{"formula": "CdSnAs₂(110)/GaSb(110) stack", "xc": "HSE06 hybrid DFT", "remark": "not checked against measurements", "hole barrier from CdSnAs₂ into GaSb [eV]": -0.53, "electron barrier from GaSb into CdSnAs₂ [eV]": -0.99}
{"formula": "HfTa₃Mo₄", "sg": "P4/mmm, no. 123", "xc": "r2SCAN meta-GGA", "formation energy per atom [eV per atom]": -0.12}
{"formula": "BaCa₂F₇", "sg": "C2/m, no. 12", "xc": "r2SCAN meta-GGA", "bulk modulus B [GPa]": 66}
{"formula": "film of BaF₂(111) on TiC(100)", "xc": "r2SCAN+rVV10", "remark": "this method missed its lab check", "film electronic permittivity (out-of-plane)": 2.30}
{"formula": "film of AlN(101̄0) on hexagonal BN(0001)", "xc": "r2SCAN+rVV10", "work of separation [J/m2]": 0.37, "shortest film–substrate distance [Å]": 1.70, "interface dipole barrier [eV]": 0.26}
{"formula": "Sc₃Pd₄Ge₂Si₂", "sg": "Immm, no. 71", "xc": "r2SCAN meta-GGA", "real permittivity ε′ at 633 nm": 6.5, "imaginary part of the relative permittivity at 633 nm": 19}
{"formula": "Fe₄Si₃Ge₅", "sg": "C2, no. 5", "xc": "DFT (PBEsol)", "cell length a [Å]": 9.864, "b-axis length [Å]": 8.105, "cell parameter along the c axis [Å]": 5.715, "ρ [g/cm3]": 5.980, "average nearest-neighbor distance ⟨d_NN⟩ [Å]": 2.249, "β (conventional cell) [°]": 125.4}
{"formula": "Ba2SiSe4", "sg": "P21/m", "case": "Si vacancy, in the growth that favours it most", "xc": "r2SCAN+rVV10 with HSE06 band edges", "formation energy E_f of the defect with charge +2 for a Fermi level at the top of the valence band [eV]": 0.26, "formation energy E_f of the defect with charge +1 for a Fermi level at the top of the valence band [eV]": 0.65, "formation energy E_f of the defect with charge 0 for a Fermi level at the top of the valence band [eV]": 1.50, "formation energy E_f of the defect with charge -1 for a Fermi level at the top of the valence band [eV]": 2.99, "formation energy E_f of the defect with charge -2 for a Fermi level at the top of the valence band [eV]": 4.19, "formation energy E_f of the defect with charge -3 for a Fermi level at the top of the valence band [eV]": 6.47}